Calculated properties

r²SCAN gives YPt4 in Imma a states at the Fermi level per eV per atom of its element (Y 4d) of 0.17 and a states at the Fermi level per eV per atom of its element (Pt 5d) of 0.67.
r²SCAN gives ordered LiMg0.5Hg1.5 in P4/mmm, No. 123 a wavelength (dip in reflectance) of 650 nm and a reflectance (dip in reflectance) of 80 %.
r²SCAN+rVV10 predicts that cubic Fe(110) with a monoclinic NbTe2(20-1) overlayer has a work of separation of 1.75 J/m², a shortest distance across of 2.53 Å and a contact potential of 0.0444 eV.
r²SCAN+U predicts that Fe3Al2Si3O12 in Cc, No. 9 has a rms displacement at 298 K (Si, a) of 0.055 Å, a rms displacement at 298 K (Si, b) of 0.055 Å, a rms displacement at 298 K (Si, c) of 0.055 Å, a rms displacement at 298 K (O, a) of 0.071 Å, a rms displacement at 298 K (O, b) of 0.071 Å and a rms displacement at 298 K (O, c) of 0.071 Å.
r²SCAN with HSE06 band edges predicts that a Fe_Mg center in MgZn2N2 in P-3m1, No. 164 (remark: further charges may be stable) has a zero phonon line (hole capture at charge 0) of 1.19 eV, a relaxation energy (hole capture at charge 0) of 0.49 eV, a mean phonon energy (hole capture at charge 0) of 44 meV, an emission peak if radiative (hole capture at charge 0) of 0.70 eV and an emission width at 300 K (hole capture at charge 0) of 0.42 eV.
GGA-PBEsol predicts that AlSiP in P3m1, No. 156 (-1.5% uniaxial strain along [0001]) has a volume of 20.2 Å³/atom.
r²SCAN predicts that Ca2La3Rh2 in C2/m (remark: metallic, and in good metals electrons carry most of the heat) has a bulk over shear modulus of 2.04, a longitudinal sound speed of 3.16 km/s, a transverse sound speed of 1.72 km/s, a mean sound speed of 1.92 km/s, a Debye temperature of 183 K and a minimum lattice thermal conductivity of 0.38 W/(m K).
r²SCAN predicts that O substituting for N in Ti2InN in R3m (1 in 7) has a substitution energy of -1.05 eV.